DFT results

CuTlSe2 (P-4m2) by BEEF-vdW (remark: without LO-TO splitting) -> top zone-centre optical mode 157 1/cm
CaLa2RhO6 (R-3) by MACE-MPA-0 (machine-learned potential) (remark: without LO-TO splitting) -> top zone-centre optical mode 575 1/cm
AgMgCsS2 (Cmme), +1.5% (010) biaxial strain by HISS+SOC (remark: without LO-TO splitting) -> top zone-centre optical mode 383 1/cm
beta-ZrNI by r²SCAN+rVV10 (remark: without LO-TO splitting) -> top zone-centre optical mode 621 1/cm
C4H12F2CuN20 (P4nc) by SevenNet-l3i5+D3(BJ) (machine-learned potential) (remark: without LO-TO splitting) -> top zone-centre optical mode 3434 1/cm
Sr4OBr6 (P63mc) by r²SCAN+rVV10 (remark: without LO-TO splitting) -> top zone-centre optical mode 368 1/cm
In4HgSb4S (R3m), +2% axial strain in the [1-100] direction by DFT-PBEsol (remark: without LO-TO splitting) -> top zone-centre optical mode 291 1/cm
monoclinic K3CoC6N6 by DFT-r2SCAN (remark: without LO-TO splitting) -> top zone-centre optical mode 2208 1/cm
SnTlI3 (R-3) by DFT (LDA) (remark: without LO-TO splitting) -> top zone-centre optical mode 121 1/cm
AuRb2Cl (P4/mmm) by PET-OMat-S (machine-learned potential) (remark: without LO-TO splitting) -> top zone-centre optical mode 103 1/cm
Mg4KSb3 (R-3m) by DFT-HSE06 (remark: without LO-TO splitting) -> top zone-centre optical mode 309 1/cm
BiSCl (P3m1) by r²SCAN+D3(BJ) (remark: without LO-TO splitting) -> top zone-centre optical mode 269 1/cm